DFT results

Task: estimate the r2SCAN result for glassy TiCuB (atomic ratio Ti:Cu:B = 50:29:21) (remark: a learned potential made the glass).
Answer: vibrational entropy at 300 K 3.12 k_B per atom and zero-point energy (ZPE) 48.3 meV per atom

Task: estimate the r²SCAN+rVV10 result for Si–Y–B–O glass (24.6 at.% Si, 5.6 at.% Y, 4.9 at.% B and 64.9 at.% O) (remark: a learned potential made the glass).
Answer: vibrational entropy at 300 K 1.83 k_B per atom and zero-point energy (ZPE) 101 meV per atom

Task: estimate the r²SCAN+rVV10 result for amorphous Si65Al30Y5 oxynitride with 55% N (remark: a learned potential made the glass).
Answer: vibrational entropy at 300 K 1.47 k_B per atom and zero-point energy (ZPE) 102 meV per atom

Q: What does r²SCAN+rVV10 give for amorphous In84Si16 oxide (remark: a learned potential made the glass)?
A: The vibrational entropy at 300 K is 2.54 k_B per atom and the zero-point energy (ZPE) is 67.8 meV per atom.